DFT results

monoclinic Nb2 Ru1 Si2 (C2/m, #12) was studied in DFT-r2SCAN, where its shortest Ru–Si bond length equals 2.28 Å, its NN Si–Si separation equals 2.36 Å and its shortest Nb–Si bond length equals 2.62 Å.

Within DFT-r2SCAN, trigonal Ag2 Mg2 P4 Sr3 (P-3m1, #164) is found to have a reciprocal of the direction-averaged inverse hole effective mass of 0.168 mₑ, a G_VRH of 42.15 GPa, an E_Hill of 102.8 GPa, a C11 of 132.6 GPa and a C12 of 41.85 GPa.

orthorhombic Ag3 Al2 La1 (Cmmm, #65) was studied in DFT-r2SCAN, where its elastic stiffness constant C44 equals 43.0 GPa, its elastic stiffness constant C55 equals 44.9 GPa and its elastic stiffness constant C66 equals 41.3 GPa.

cubic Cu6 Mn1 Se8 Ta1 (F-43m, #216) was studied in DFT-r2SCAN, where its B/G equals 1.67, its longitudinal acoustic velocity equals 3.37 km s⁻¹, its transverse elastic wave velocity vt equals 1.94 km s⁻¹, its Debye-averaged speed of sound equals 2.16 km s⁻¹, its θD equals 228 K and its minimum lattice thermal conductivity κ_min equals 0.51 W/mK.